Calculated properties

PRbSn [P3m1] by PET-OMat-S (machine-learned potential) → ΔHf -0.33 eV per atom
Rh2Si2Se [P21] by r²SCAN+rVV10 → ΔHf -0.69 eV per atom
B2Li3LuO6 [P2_1/c] by r²SCAN → ΔHf -2.79 eV per atom
Ti2NbB2 [P4/mbm] by r²SCAN → ΔHf -0.61 eV per atom